With PET-OMAD-S (machine-learned potential), we obtain for tetragonal NaPb in P4/mmm, #123 a volume of the unit cell (2 atoms) of 54.76 Å³ and a volume per atom of 27.38 Å³.
With SevenNet-0 (machine-learned potential), we obtain for monoclinic TaTiW2 in P2/m, #10 a volume of the unit cell of 66.52 Å³ and a number of formula units Z of 1.
With r2SCAN, we obtain for rhombohedral SrNbO3 in R-3m, #166 a volume of the unit cell (hexagonal axes) of 197.5 Å³, a number of formula units Z of 3 and a volume per atom of 13.17 Å³.
With PBEsol, we obtain for rhombohedral NiPbF6 in R-3, #148 a volume of the unit cell (hexagonal axes, Z = 3) of 327.4 Å³ and a volume per atom of 13.64 Å³.
Calculations on tetragonal HfScCu in P4/nmm, #129 with vdW-DF2 yield a volume of the unit cell (6 atoms) of 121.4 Å³.
With PBE, we obtain for cubic La2NiMnO6 (lanthanum nickel manganese oxide) in Fm-3m, #225 a volume of the unit cell of 463.6 Å³, a number of atoms in the cell of 40 and a volume per atom of 11.59 Å³.
With PBEsol, we obtain for tetragonal La2FeAlO6 in P4/mmm, #123 a volume of the unit cell of 108.8 Å³ and a number of atoms in the cell of 10.
Calculations on C4H9PO4Se in Pc with rVV10 yield a volume of the unit cell (38 atoms) of 425.7 Å³.
Calculations on cubic Mn2In2O7 in Fd-3m, #227 with r²SCAN+U yield a volume of the unit cell of 922.2 Å³ and a number of atoms in the cell of 88.
With r2SCAN, we obtain for rhombohedral Cs2Nb3Sn5I in R-3m, #166 a volume of the unit cell (hexagonal axes, Z = 3) of 1223 Å³.
With HSE06, we obtain for rhombohedral NbZn4 in R-3m, #166 a volume of the unit cell (hexagonal axes, 15 atoms) of 235.2 Å³.
With MACE-MPA-0+D3(BJ) (machine-learned potential), we obtain for soda niter (NaNO3) a volume of the unit cell (hexagonal axes) of 379.3 Å³ and a number of formula units Z of 6.
With rev-vdW-DF2, we obtain for monoclinic ZnGa2S4 (zinc gallium sulfide) in Cm, #8 a volume of the unit cell (Z = 2) of 282.8 Å³.
With PBEsol, we obtain for HgSb2S2Cl2 in C2/m a volume of the unit cell (Z = 2) of 369.8 Å³ and a volume per atom of 26.42 Å³.
Calculations on hexagonal Hf3RhIr2Al3 in P-62m, #189 with r2SCAN yield a volume of the unit cell (9 atoms) of 152.1 Å³.
With optB86b-vdW, we obtain for CaTi2O4-type magnesium chromite a volume of the unit cell of 260.4 Å³ and a number of atoms in the cell of 28.
Calculations on Ta3Hg in Pm-3n with r2SCAN yield a volume of the unit cell of 146.2 Å³ and a number of atoms in the cell of 8.
With LDA, we obtain for tetragonal HfTiC2 in P4/mmm, #123 a volume of the unit cell of 43.80 Å³, a number of formula units Z of 1 and a volume per atom of 10.95 Å³.
With PBEsol, we obtain for monoclinic Ba2Ag5LaSe5S in Cm, #8 a volume of the unit cell of 694.6 Å³ and a number of atoms in the cell of 28.
Calculations on rhombohedral CoCuNiSi3 in R3m, #160 with r2SCAN yield a volume of the unit cell (hexagonal axes, 18 atoms) of 231.5 Å³.
With PET-MAD (a learned potential that was trained on r²SCAN), at its own relaxed structure and not DFT's, we obtain for CoSn-type RhPb a volume of the unit cell (6 atoms) of 126.2 Å³.
With PBEsol, we obtain for hexagonal Ni3GeTe2 in P6_3/mmc, #194 a volume of the unit cell (Z = 2) of 212.4 Å³.
With r²SCAN+rVV10, we obtain for tetragonal PbZnSnSe4 in I-4, #82 a volume of the unit cell (14 atoms) of 429.1 Å³ and a volume per atom of 30.65 Å³.
With r2SCAN, we obtain for orthorhombic Al3InN2PAs in Pmm2, #25 a volume of the unit cell of 131.6 Å³ and a number of atoms in the cell of 8.
Calculations on hexagonal WSSe in P-6m2, #187 with PET-OMat-S+D3(BJ) (machine-learned potential) yield a volume of the unit cell of 112.5 Å³ and a number of formula units Z of 2.
With WC, we obtain for B1 lead(II) telluride a volume of the unit cell of 266.0 Å³ and a number of formula units Z of 4.
Calculations on rhombohedral UB2C in R-3m, #166 with HSE06 (remark: doubtful) yield a volume of the unit cell (hexagonal axes, 36 atoms) of 405.1 Å³ and a volume per atom of 11.25 Å³.
With r2SCAN, we obtain for cubic Mg4Sc3Ag in Im-3m, #229 a volume of the unit cell of 354.0 Å³, a number of formula units Z of 2 and a volume per atom of 22.13 Å³.
With LDA, we obtain for tetragonal CoNi2AgAl4 in P4/mmm, #123 a volume of the unit cell (8 atoms) of 98.44 Å³.
With PBEsol, we obtain for Ti2MoCu in Fm-3m a volume of the unit cell of 232.7 Å³, a number of formula units Z of 4 and a volume per atom of 14.54 Å³.
Calculations on hexagonal SrZnSi in P6_3/mmc, #194 with r2SCAN yield a volume of the unit cell (6 atoms) of 142.7 Å³.
Calculations on rutile ruthenium oxide with PBEsol yield a volume of the unit cell (6 atoms) of 61.76 Å³.